r2SCAN meta-GGA predicts that InB4O7 (#31) (evaluated at temperature T = 300 K) has a median mean free path Λ of thermal energy carriers of 7.1 nm, a κ-weighted median phonon speed of 3.1 km/s and a median heat-carrier lifetime of 2.3 ps.

r²SCAN+rVV10 gives KBiSe2 (potassium bismuth selenide) (#166) (evaluated at temperature T = 300 K) a median mean free path Λ of thermal energy carriers of 7.6 nm, a κ-weighted median phonon speed of 1.6 km/s and a median heat-carrier lifetime of 5.3 ps.

r²SCAN+rVV10 predicts that AcBrClF (#160) (evaluated at temperature T = 300 K) has a median mean free path Λ of thermal energy carriers of 19 nm, a κ-weighted median phonon speed of 2.1 km/s and a median heat-carrier lifetime of 7.2 ps.

r²SCAN+U gives MgNiSnO4 (magnesium nickel tin oxide) (#74) (evaluated at temperature T = 600 K) a median mean free path Λ of thermal energy carriers of 73 nm, a κ-weighted median phonon speed of 3.7 km/s and a median heat-carrier lifetime of 18 ps.